Simulation summary

1. CdSe (P63/mmc): WC (remark: doubtful: it includes the strain energy of another functional's geometry) E − E_ZB 116.2 meV per atom